Ge4 Ir1 [P3121, No. 152], temperature: 300 K by r2SCAN => cubic-to-harmonic force ratio in percent at classical thermal displacements 18, 100 × τ_4ph⁻¹/τ_total⁻¹ for heat-carrying modes 5, percentage of κ_lat carried by phonon coherences 5
O5 Sc2 Se1 [P21/c, No. 14], temperature: 300 K by r2SCAN => cubic-to-harmonic force ratio in percent at classical thermal displacements 16, 100 × τ_4ph⁻¹/τ_total⁻¹ for heat-carrying modes 16, percentage of κ_lat carried by phonon coherences 14
Pt2 Rb1 S3 [R-3m, No. 166], temperature: 300 K by r2SCAN => cubic-to-harmonic force ratio in percent at classical thermal displacements 16, 100 × τ_4ph⁻¹/τ_total⁻¹ for heat-carrying modes 13, percentage of κ_lat carried by phonon coherences 5
Co1 Cs1 Ho1 Se3 [Cmcm, No. 63], temperature: 300 K by r2SCAN+rVV10 => cubic-to-harmonic force ratio in percent at classical thermal displacements 21, 100 × τ_4ph⁻¹/τ_total⁻¹ for heat-carrying modes 14, percentage of κ_lat carried by phonon coherences 4
S3 Se1 Sn3 [P21/m, No. 11], temperature: 300 K by r2SCAN+rVV10 => cubic-to-harmonic force ratio in percent at classical thermal displacements 20, 100 × τ_4ph⁻¹/τ_total⁻¹ for heat-carrying modes 19, percentage of κ_lat carried by phonon coherences 15
Au1 Ba2 O6 Sc1 [Fm-3m, No. 225], temperature: 600 K by r2SCAN => cubic-to-harmonic force ratio in percent at classical thermal displacements 22, 100 × τ_4ph⁻¹/τ_total⁻¹ for heat-carrying modes 12, percentage of κ_lat carried by phonon coherences 10
BaIn2(P2O7)2 [C2/c], at 300 K by r2SCAN => cubic-to-harmonic force ratio in percent at classical thermal displacements 13, 100 × τ_4ph⁻¹/τ_total⁻¹ for heat-carrying modes 12, percentage of κ_lat carried by phonon coherences 35
K2SmMoO4(PO4) [Ibca], at 300 K by r2SCAN => cubic-to-harmonic force ratio in percent at classical thermal displacements 14
gallium(III) fluoride [R-3c, No. 167], temperature: 300 K by r2SCAN => cubic-to-harmonic force ratio in percent at classical thermal displacements 17, 100 × τ_4ph⁻¹/τ_total⁻¹ for heat-carrying modes 7, percentage of κ_lat carried by phonon coherences 4
MgZnO2 [I-42d], at 600 K by r2SCAN => cubic-to-harmonic force ratio in percent at classical thermal displacements 29, 100 × τ_4ph⁻¹/τ_total⁻¹ for heat-carrying modes 12, percentage of κ_lat carried by phonon coherences 3
Ge1 Pt1 Se4 [C2/m, No. 12], temperature: 600 K by r2SCAN+rVV10 => cubic-to-harmonic force ratio in percent at classical thermal displacements 21, 100 × τ_4ph⁻¹/τ_total⁻¹ for heat-carrying modes 9, percentage of κ_lat carried by phonon coherences 2
Al4 Co1 O8 Zn1 [F-43m, No. 216], temperature: 600 K by r2SCAN+U => cubic-to-harmonic force ratio in percent at classical thermal displacements 18, 100 × τ_4ph⁻¹/τ_total⁻¹ for heat-carrying modes 6, percentage of κ_lat carried by phonon coherences 9
YbTaO4 [P2/c], at 600 K by r2SCAN => cubic-to-harmonic force ratio in percent at classical thermal displacements 20, 100 × τ_4ph⁻¹/τ_total⁻¹ for heat-carrying modes 10, percentage of κ_lat carried by phonon coherences 15
BOYS [R-3, No. 148], temperature: 300 K by r2SCAN => cubic-to-harmonic force ratio in percent at classical thermal displacements 14, 100 × τ_4ph⁻¹/τ_total⁻¹ for heat-carrying modes 22, percentage of κ_lat carried by phonon coherences 44
Th3P4 [I-43d], at 300 K by r2SCAN => cubic-to-harmonic force ratio in percent at classical thermal displacements 14, 100 × τ_4ph⁻¹/τ_total⁻¹ for heat-carrying modes 5, percentage of κ_lat carried by phonon coherences 4
Cl6 Mg1 Rb1 Sc1 [P-31c, No. 163], temperature: 300 K by r2SCAN+rVV10 => cubic-to-harmonic force ratio in percent at classical thermal displacements 22, 100 × τ_4ph⁻¹/τ_total⁻¹ for heat-carrying modes 15, percentage of κ_lat carried by phonon coherences 30
Bi2 Ni4 Sb2 Ti3 [I-42m, No. 121], temperature: 300 K by r2SCAN => cubic-to-harmonic force ratio in percent at classical thermal displacements 15, 100 × τ_4ph⁻¹/τ_total⁻¹ for heat-carrying modes 3, percentage of κ_lat carried by phonon coherences 1
Ag1 In1 S1 Se1 [Cc, No. 9], temperature: 300 K by r2SCAN+rVV10 => cubic-to-harmonic force ratio in percent at classical thermal displacements 23, 100 × τ_4ph⁻¹/τ_total⁻¹ for heat-carrying modes 40, percentage of κ_lat carried by phonon coherences 23
Ge1 Zr3 [P42/n, No. 86], temperature: 600 K by r2SCAN => cubic-to-harmonic force ratio in percent at classical thermal displacements 20, 100 × τ_4ph⁻¹/τ_total⁻¹ for heat-carrying modes 8, percentage of κ_lat carried by phonon coherences 15
cesium uranyl tetrachloride [C2/m, No. 12], temperature: 300 K by r2SCAN+rVV10 => cubic-to-harmonic force ratio in percent at classical thermal displacements 20
indium oxide chloride [Pmmn, No. 59], temperature: 600 K by r2SCAN+rVV10 => cubic-to-harmonic force ratio in percent at classical thermal displacements 24, 100 × τ_4ph⁻¹/τ_total⁻¹ for heat-carrying modes 26, percentage of κ_lat carried by phonon coherences 4
W3MoSe6S2 [P3m1], at 300 K by r2SCAN+rVV10 => cubic-to-harmonic force ratio in percent at classical thermal displacements 12, 100 × τ_4ph⁻¹/τ_total⁻¹ for heat-carrying modes 2, percentage of κ_lat carried by phonon coherences 0.00
cristobalite-type phosphoryl nitride [I212121, No. 24], temperature: 600 K by r2SCAN => cubic-to-harmonic force ratio in percent at classical thermal displacements 16, 100 × τ_4ph⁻¹/τ_total⁻¹ for heat-carrying modes 13, percentage of κ_lat carried by phonon coherences 2
Cd4SeS3 [Pmn21], at 300 K by r2SCAN+rVV10 => cubic-to-harmonic force ratio in percent at classical thermal displacements 23, 100 × τ_4ph⁻¹/τ_total⁻¹ for heat-carrying modes 35, percentage of κ_lat carried by phonon coherences 2